DFT results

r2SCAN meta-GGA gives ScZr2Pd2 (I4/mmm) a magnetic moment of 0.00 μB per formula unit.